{"compound": "Y2Pt3Al5", "space_group": "Cmc21", "method": "r2SCAN meta-GGA", "Y 4d partial density of states at the Fermi level per eV per Y atom": 0.67, "Pt 5d partial density of states at the Fermi level per eV per Pt atom": 0.18, "Al 3p partial density of states at the Fermi level per eV per Al atom": 0.35}
{"compound": "TlAgGeBr4", "space_group": "P21/m", "method": "r2SCAN+rVV10", "formation energy relative to the convex hull [meV/atom]": 47, "cohesive energy [eV atom⁻¹]": 2.83, "mass density [g/cc]": 5.61, "heat of formation with spin-orbit effects included [eV atom⁻¹]": -0.584}
{"compound": "Bi2F6O2", "space_group": "Cmce", "method": "r2SCAN+rVV10", "average net Bader charge per Bi atom [e]": 2.25, "average net Bader charge per O atom [e]": -0.01, "average net Bader charge per F atom [e]": -0.75}
{"compound": "AuGePr", "space_group": "P63mc", "system": "electrons in the conduction band", "method": "r2SCAN + spin-orbit coupling", "remark": "The undoped crystal's own electrons and holes change the coefficient by 10 μV/K or more up to 10²¹ per cm³ at 300 K, up to 10²¹ at 600 K and up to 10²¹ at 900 K, and the second set's often at heavier doping and lower temperature too. Those values hang on the overlap, and on giving electrons and holes the same relaxation time. r2SCAN can close a real gap. In the DFT code and without spin-orbit coupling, HSE06 gives these bands no gap", "absolute Seebeck coefficient S(T = 600 K) at doping level N = 1e+18 cm⁻³ [uV/K]": -12, "absolute Seebeck coefficient S(T = 600 K) at doping level N = 1e+19 cm⁻³ [uV/K]": -12, "absolute Seebeck coefficient S(T = 600 K) at doping level N = 1e+20 cm⁻³ [uV/K]": -13, "absolute Seebeck coefficient S(T = 600 K) at doping level N = 1e+21 cm⁻³ [uV/K]": -19}
{"compound": "MnSb2O6Se", "space_group": "C2/c", "method": "r2SCAN+U", "Sb quadrupolar coupling magnitude [MHz]": 445, "frequency of the uppermost Sb NQR line [MHz]": 132, "EFG V_zz (Se) [×10²¹ V/m²]": -38.2, "η_Q(Se)": 0.66}
{"compound": "Ag2AuPd6", "space_group": "Fmmm", "method": "r2SCAN meta-GGA", "N(E_F) with SOC [per eV per atom]": 0.93}
{"compound": "YSb (100) (Fm-3m)/Co2AlSi2 (11-20) (P-3m1)", "method": "r2SCAN+rVV10", "work of separation [J m-2]": 1.98, "shortest nearest-neighbor distance across the interface [Å]": 2.64, "contact potential [eV]": -0.913}
{"compound": "AlGa2Sc", "space_group": "P4/mmm", "method": "r2SCAN meta-GGA", "shear modulus [GPa]": 57.8, "Young's modulus E [GPa]": 142, "Poisson's ratio σ": 0.23, "mass density [g/cc]": 5.23, "bulk modulus [GPa]": 86.9, "A^U": 0.07}
{"compound": "BaH9Tc", "space_group": "P63/mmc", "method": "r2SCAN meta-GGA", "formation energy relative to the convex hull [meV/atom]": 0.0, "cohesive energy [eV atom⁻¹]": 2.96, "mass density [g/cc]": 3.58}
{"compound": "OZn", "space_group": "P3m1", "method": "r2SCAN meta-GGA", "shear modulus [GPa]": 41.4, "Young's modulus E [GPa]": 114, "Poisson's ratio σ": 0.37, "mass density [g/cc]": 5.73, "bulk modulus [GPa]": 150, "A^U": 0.81, "measured": "OZn (P63mc): shear modulus = 45.5 GPa (single crystal, 298 K), Young's modulus = 120 GPa (303 K); OZn (hexagonal, P63mc): Poisson's ratio = 0.358 (polycrystal, 293 K); OZn (wurtzite, P63mc): bulk modulus = 142.4 GPa; OZn (zincite, P63mc): density = 5.606 g/cm³"}
{"compound": "As2HfZr2", "space_group": "P4/mbm", "method": "r2SCAN meta-GGA", "interband contribution to ε_2 at 3 eV": 14, "interband contribution to ε_2 at 5 eV": 9.9}
{"compound": "B4O7Sn", "space_group": "Pmn21", "system": "chlorine on the oxygen site, 2a (0, 0.77, 0.34)", "method": "DD-RSH-CAM", "remark": "further charges may be stable", "transition level ε(+/0) measured from the VBM [eV]": 5.07, "transition level ε(+/0) measured down from the CBM [eV]": 0.82, "transition level ε(0/-) measured from the VBM [eV]": 5.45, "transition level ε(0/-) measured down from the CBM [eV]": 0.44}